DFT results

With r2SCAN, we obtain for trigonal Sc2Pd4In3 intermetallic (space group P-3m1) a states at the Fermi level per eV per atom of its element (Sc 3d) of 0.66, a states at the Fermi level per eV per atom of its element (Pd 4d) of 0.20, a states at the Fermi level per eV per atom of its element (In 5s) of 0.036 and a states at the Fermi level per eV per atom of its element (In 5p) of 0.39. With r2SCAN, we obtain for a (010)-oriented surface of monoclinic Y3CoSi3 (yttrium cobalt silicide) (space group C2/m) (outermost layer Y3CoSi3, subsurface Y3CoSi3) a work function of 3.65 eV. With rev-vdW-DF2, we obtain for rock-salt CdO (biaxial ε_∥ = -2.25%, (110) plane) a lowest optical phonon at the zone centre (negative if imaginary) of 245.3 cm⁻¹. With optB86b-vdW, we obtain for monoclinic PSe2 (space group C2) a barrier to sliding of 4.39 meV/Å² and a barrier to sliding, at the harder gap if there are two of 4.39 meV/Å².